Computed values

Task: estimate the r2SCAN+rVV10 result for Li3TaO4 (C2/m).
Answer: unit cell volume 289.9 Å³ and number of formula units Z 4

Task: estimate the rVV10 result for Ga₄TeSeS₂ (No. 156).
Answer: unit cell volume 203.3 Å³, number of formula units Z 1 and volume per atom 25.41 Å³

Task: estimate the HISS result for Sc₂Y₂Ge₂N (No. 139).
Answer: unit cell volume (Z = 2) 277.4 Å³

Task: estimate the r2SCAN result for Pb₂ZnBeAs₄ (No. 82).
Answer: unit cell volume 399.2 Å³ and number of formula units Z 2

Task: estimate the MACE-MPA-0 (machine-learned potential) result for thortveitite-type In₂Si₂O₇.
Answer: unit cell volume (Z = 2) 273.7 Å³ and volume per atom 12.44 Å³

Task: estimate the SevenNet-l3i5+D3(BJ) (machine-learned potential) result for 2H-InCuO₂ (No. 194).
Answer: unit cell volume 110.8 Å³, number of atoms in the cell 8 and volume per atom 13.85 Å³

Task: estimate the HSE06 result for SrCF (No. 12).
Answer: unit cell volume (Z = 4) 213.5 Å³ and volume per atom 17.79 Å³

Q: What does MS2 give for ordered RbSe₀.₇₅S₀.₂₅ (No. 156)?
A: The unit cell volume is 302.4 Å³, the number of atoms in the cell is 8 and the volume per atom is 37.80 Å³.